Simulation summary

anatase (TiO2), +1% uniaxial strain along [110] | Buckingham (force field) | ΔE vs. the undeformed cell 0.564 meV/atom | uniaxial stress (+ tensile, − compressive) 1.595 GPa
cubic perovskite CsYbCl3 (Pm-3m), +1.6% uniaxial strain along [110] | DFT-PBEsol | ΔE vs. the undeformed cell 0.779 meV/atom | uniaxial stress (+ tensile, − compressive) 0.570 GPa